We ran PBEsol on ScRh₂NiB [P4/mmm, tetragonal] ((110) plane strained biaxially by +3%) and found that its lowest optical phonon at the zone centre (negative if imaginary) is 88.89 cm⁻¹. When chromous orthosilicate [Fddd, orthorhombic] (at T = 300 K) is calculated with r2SCAN+U, the cubic forces at classical thermal displacements percent of harmonic is 15, the four phonon percent of heat carrying phonons scattering is 13 and the tunnelling percent of conductivity is 3. When Hf₃TaO [Pm3̄m, cubic] (under uniaxial strain of +4.5% in the [110] direction) is calculated with HSE06 (remark: without LO-TO splitting), the highest zone-center phonon is 519 cm⁻¹. We ran PET-MAD-S 1.6 (machine-learned potential) on MgAgAs [P4/nmm, tetragonal] (cell parameters taken from MgAgSb) and found that its lowest optical phonon at the zone centre (negative if imaginary) is -61.61 cm⁻¹. When Zr₂IrAl [P2₁/m, monoclinic] is calculated with r2SCAN, the elastic constant (C44) is 77.0 GPa, the elastic constant (C55) is 46.0 GPa, the elastic constant (C66) is 79.6 GPa, the elastic constant (C15) is 18.9 GPa, the elastic constant (C25) is 3.1 GPa and the elastic constant (C35) is -3.7 GPa. We ran r2SCAN+D3(BJ) on LaFBrI [R3m, rhombohedral] and found that its formation energy is -3.1 eV per atom. When Cs2TlSb [Imm2] is calculated with r2SCAN+rVV10, the distance to the next valence band is 0.35 eV. We ran LDA on Ru₄Co₃Au₂ [Fmm2, orthorhombic] (remark: not the ground state; doubtful: it includes the strain energy of another functional's geometry) and found that its energy of mixing from Ru4Au5 and Ru4Co5 in the I4/mmm structure is 61.68 meV/atom. We ran HSE06 on TmRhZrRuTe2 [R3m] (remark: 4f levels left out) and found that its calculated band gap is 1.2 eV. When the thallium(I) astatide(001) surface [Fm3̄m, cubic] (t_film = 3.5 Å) is calculated with HSE06, the calculated band gap is 2.9 eV. When Ba₄Al₆O₁₃ [I4̄3m, cubic] (temperature: 300) is calculated with r2SCAN, the lattice thermal conductivity in r2SCAN at 300 K in the best direction is 1.61 W/(m K), the mean lattice thermal conductivity with one isotope of each element at 300 K by the Boltzmann equation in r2SCAN is 1.65 W/(m K), the share of the heat-carrying phonons' scattering that is by four-phonon collisions at 300 K by the Boltzmann equation in r2SCAN is 17.5 %, the free path beyond which half of the heat is carried at 300 K by the Boltzmann equation in r2SCAN is 2.3 nm, the lattice thermal conductivity along a at 300 K by the Boltzmann equation in r2SCAN is 1.61 W/(m K) and the lattice thermal conductivity along b at 300 K by the Boltzmann equation in r2SCAN is 1.61 W/(m K). We ran r2SCAN on Zr₅Sb₃S [P6₃/mcm, hexagonal] and found that its quadrupole coupling size (S) is 4.60 MHz and its highest NQR line (S) is 2.30 MHz.